Q: What does DFT (r2SCAN) give for SnWO₄ (Pnna)?
A: The frequency of the most intense IR-active phonon is 512 cm^-1, the intensity of the strongest IR band is 2235 km/mol, the total infrared intensity is 10636 km/mol and the highest polar LO phonon frequency is 854 cm^-1.

Task: estimate the r2SCAN+rVV10 and r2SCAN result for CsLuS₂ (P6₃/mmc).
Answer: frequency of the most intense IR-active phonon 180 cm^-1, intensity of the strongest IR band 1028 km/mol, total infrared intensity 1352 km/mol and highest polar LO phonon frequency 297 cm^-1

Task: estimate the r2SCAN and HSE06 result for Ca₂InRuO₆ (P2₁/c).
Answer: frequency of the most intense IR-active phonon 548 cm^-1, intensity of the strongest IR band 1659 km/mol, total infrared intensity 11382 km/mol and highest polar LO phonon frequency 737 cm^-1

Task: estimate the DFT (r2SCAN) result for MgAl₁₀O₁₆ (R3m).
Answer: frequency of the most intense IR-active phonon 489 cm^-1, intensity of the strongest IR band 3617 km/mol, total infrared intensity 20413 km/mol and highest polar LO phonon frequency 927 cm^-1